compound  symmetry  case  method  remark  result
HfMo₃  Immm  -  DFT-r2SCAN  -  bare conduction-electron plasma energy Ep 6.12 eV; smallest principal value of unscreened ħω_p 5.51 eV; lowest plasmon excitation energy 11.01 eV; plasmonic quality factor −ε1/ε2 at 633 nm 0.16; solar absorptance of an opaque sample 34 %; visible light transmittance of a 10 nm film 15 %
Au3O4  P21/c  -  DFT-r2SCAN  may be too low, without LO-TO splitting  highest phonon frequency ω_max 584 cm^-1
HfPtSi  F-43m  under an applied pressure of 7.5 GPa  DFT-r2SCAN  -  theoretical electronic band gap 1.56 eV
NaIO₂F₂  Cmcm  -  DFT-r2SCAN  -  electron Fröhlich coupling constant 7.30; hole Fröhlich coupling constant 9.36; mean longitudinal optical phonon energy 43 meV
Mg6VO8  Fm-3m  -  r2SCAN+U  -  E_f -2.92 eV atom⁻¹
C₆H₂₈N₆S₆Ge₂  P-1  -  DFT-PBEsol  -  average volume per atom 10.4 A^3/atom
TiZrCN  R3m  -2.4% uniaxial strain along [1-100]  DFT-HSE06  -  density of states N(E) averaged over approximately EF ± 0.2 eV 0.240 states/eV per atom; average vF 8.191 10⁵ m/s
CaLu₂AlO  P4/mmm  -  HSE12s  -  elastic tensor component C33 133.5 GPa; elastic tensor component C44 59.98 GPa; Hill-averaged Poisson ratio 0.201; longitudinal wave speed cL in a polycrystal 4.621 km/s; polycrystalline shear wave velocity 2.826 km/s; Debye temperature from elastic constants 340.0 K
AlTaO4  Pnc2  -  DFT-r2SCAN  signs depend on the cell's orientation  Pockels coefficient r33 4.98 pm/V; Pockels coefficient r51 2.42 pm/V; Pockels coefficient r13 1.45 pm/V; Pockels coefficient r42 0.98 pm/V; Pockels coefficient r23 0.34 pm/V
zinc antimonate (ZnSb₂O₆)  P4₂/mnm  native O interstitial (Oᵢ)  DFT-HSE06  -  charge-state transition level (+2/0) referenced to the VBM 0.58 eV; charge-state transition level (+2/0) under the CBM 2.19 eV
MoSi2-type Au₂Al  -  uniaxially strained by +0.8% along [110]  EAM (force field)  -  average volume per atom 17.4 A^3/atom
Sr6CeO8  Fm-3m  -  DFT-r2SCAN  -  electron density-of-states effective mass 31 m0; NC (300 K) 4.3e+21 cm^-3; energy separation to the next conduction band 0.35 eV; hole effective mass mh* 5.4 m0; hole density-of-states effective mass 22 m0; valence-band effective DOS at room temperature 2.7e+21 cm^-3
Ba₂Pb  Pnma  -  r2SCAN shifted to the HSE06 gap  -  theoretical onset energy in excess of the band gap Eg 0.05 eV; direct optical absorption onset E_onset at 10 μm⁻¹ 1.15 eV; direct contribution to the absorption coefficient at 589 nm 60 per μm; ideal solar cell efficiency η (thickness L = 0.5 μm, direct absorption) 7.5 %
NaNiUS₃  Cmcm  -  DFT-r2SCAN  -  absolute value of the nuclear quadrupole coupling constant of nickel 15.4 MHz; maximum nickel nuclear quadrupole resonance (NQR) frequency 8.25 MHz
K₃Nd₂HoO₆  C2/m  -  DFT-r2SCAN  4f levels left out  energy above the convex hull 7 meV per atom; volumetric mass density 5.40 g/cm3
HfRh₅Zn₄  P4/mmm  -  DFT-r2SCAN  -  elastic stiffness constant C11 268 GPa; elastic stiffness constant C12 155 GPa; elastic stiffness constant C13 146 GPa; elastic stiffness constant C33 290 GPa; elastic stiffness constant C44 88.8 GPa; elastic stiffness constant C66 110 GPa